| Formula | Space group | Method | Result |
|---|---|---|---|
| tetragonal SnPbTe2 | P4/mmm, No. 123 | WC | conventional cell volume 131.5 Å³; number of formula units Z 1; volume per atom 32.88 Å³ |
| tetragonal SrCa4Ir | I4/m, No. 87 | r2SCAN meta-GGA | conventional cell volume 473.0 Å³; number of atoms in the cell 12 |
| A15 Mo3Sn | Pm-3n, No. 223 | r²SCAN+rVV10 | volume of the conventional unit cell (Z = 2) 131.8 Å³ |
| trigonal Sn4C3Ge | P3m1, No. 156 | DFT-LDA | cell volume V (8 atoms) 141.7 Å³; volume per atom 17.71 Å³ |